Sc4O4TeS2 (Amm2) by r2SCAN => unit cell volume (Z = 2) 337.0 Å³
PdPtSb (F-43m) by PBEsol => volume of the unit cell (12 atoms) 233.5 Å³
W3Ta7 (C2/m) by r2SCAN => cell volume (20 atoms) 346.8 Å³, volume per atom 17.34 Å³
Ge4Si5C3 (Cm) by PBEsol => unit cell volume 445.8 Å³, number of atoms in the cell 24
Cd3ZnTe4 (Cmmm) by AM05 => unit cell volume (16 atoms) 416.2 Å³
Mg2Si3O8 (C2/m) by r2SCAN => unit cell volume 234.5 Å³, number of formula units Z 2
MoTe (P6_3/m) by LDA => unit cell volume 884.2 Å³, number of formula units Z 12, volume per atom 36.84 Å³
Sr4Ru2CoNiSi4 (P1) by PET-OMat-S (machine-learned potential) => conventional cell volume (24 atoms) 566.9 Å³
Ta4Nb2Mo (Cmmm) by r2SCAN+SOC => unit cell volume (Z = 2) 253.4 Å³
NdMn2Si2 (I4/mmm) by r2SCAN => volume of the conventional unit cell (10 atoms) 177.8 Å³, volume per atom 17.78 Å³
ScGa2N3 (P3m1) by PBEsol => unit-cell volume (Z = 1) 74.75 Å³
Fe3Pt2Pd3 (P-4m2) by EAM (force field) => cell volume V (Z = 1) 107.2 Å³, volume per atom 13.40 Å³
CaZrPb2O6 (F-43m) by PBEsol => unit-cell volume 577.0 Å³, number of atoms in the cell 40
CO2 (Pbcn) by PET-OMat-S+D3(BJ) (machine-learned potential) => unit-cell volume 185.0 Å³, number of formula units Z 4
TaCo (P4/mmm) by PBEsol (remark: not the ground state) => conventional cell volume (2 atoms) 28.21 Å³, volume per atom 14.11 Å³
BaRhCuSn2 (F222) by PET-MAD-S 1.6 (machine-learned potential) => volume of the conventional unit cell (Z = 4) 486.2 Å³, volume per atom 24.31 Å³
AgF2H (R-3m) by r2SCAN => conventional cell volume (hexagonal axes, 12 atoms) 166.7 Å³, volume per atom 13.89 Å³
cubic perovskite lead hafnate by PBEsol => conventional cell volume 69.28 Å³, number of atoms in the cell 5
Ni3SO6 (R-3) by PBE+U => unit cell volume (hexagonal axes, Z = 6) 578.4 Å³
Na2Li2Cd2Se3S (C2) by r2SCAN+D3(BJ) => cell volume V (20 atoms) 455.6 Å³, volume per atom 22.78 Å³
Pb2Sn2SeTe3 (P4/mmm) by MACE-MPA-0 (machine-learned potential) => cell volume (8 atoms) 263.7 Å³, volume per atom 32.96 Å³
BaMg2Ag3 (Cmcm) by r2SCAN => volume of the unit cell 601.7 Å³, number of atoms in the cell 24
Ca5PtAg4 (P4/mmm) by r2SCAN => unit cell volume 240.3 Å³, number of formula units Z 1
PbRe2O6 (R-3m) by r2SCAN => conventional cell volume (hexagonal axes, Z = 9) 1055 Å³